Computed values

BiMg2O2(PO4) (Pnma), Mg vacancy defect (Vac_{Mg}), crystallographic site 4c, frac. coords. [0.41, 0.25, 0.8] by r2SCAN with HSE06 band edges (remark: further charges may be stable) => unpaired electron count at charge +2 2, unpaired electron count at charge -1 1, unpaired electron count at charge -2 0.00